Computed values

At the r2SCAN meta-GGA level, La₆In₅Bi (space group Immm, no. 71) shows a resistivity times mean free path along worst axis of 24.5 ×10⁻¹⁶ Ω m². According to r2SCAN meta-GGA, Rh₅PtGa₆ (space group Immm, no. 71) has a resistivity times mean free path along worst axis of 19.5 ×10⁻¹⁶ Ω m². At the r2SCAN meta-GGA level, La3IrAl3Si2 (space group P-62m) shows a resistivity times mean free path along worst axis of 46.4 ×10⁻¹⁶ Ω m². According to r2SCAN meta-GGA, La₃PtAg (space group C2/m, no. 12) has a resistivity times mean free path along worst axis of 40.2 ×10⁻¹⁶ Ω m² and a spin polarisation of current of 5 %. According to r2SCAN meta-GGA, SrIrZn (space group Imma, no. 74) has a resistivity times mean free path along worst axis of 21.4 ×10⁻¹⁶ Ω m². According to r2SCAN meta-GGA, Mn₈N (space group I4/mmm, no. 139) has a resistivity times mean free path along worst axis of 15.7 ×10⁻¹⁶ Ω m² and a spin polarisation of current of 19 %. At the r2SCAN meta-GGA level, Co₃NiAs₁₂ (space group R3̄, no. 148) shows a resistivity times mean free path along worst axis of 60.1 ×10⁻¹⁶ Ω m² and a spin polarisation of current of 52 %. At the r2SCAN meta-GGA level, Co₂NiRh₅ (space group I4/mmm, no. 139) shows a resistivity times mean free path along worst axis of 6.80 ×10⁻¹⁶ Ω m² and a spin polarisation of current of -12 %. At the r2SCAN meta-GGA level, Ca₃Au₃In (space group C2/m, no. 12) shows a resistivity times mean free path along worst axis of 34.6 ×10⁻¹⁶ Ω m². At the r2SCAN meta-GGA level, Nb₃W₄Cr (space group P4/mmm, no. 123) shows a resistivity times mean free path along worst axis of 12.1 ×10⁻¹⁶ Ω m². According to r2SCAN meta-GGA, AgRhF₅ (space group C2/c, no. 15) has a resistivity times mean free path along worst axis of 422 ×10⁻¹⁶ Ω m² and a spin polarisation of current of -100 %. According to r2SCAN meta-GGA, La₂Ni₃GaSi₄ (space group P4̄m2, no. 115) has a resistivity times mean free path along worst axis of 45.9 ×10⁻¹⁶ Ω m².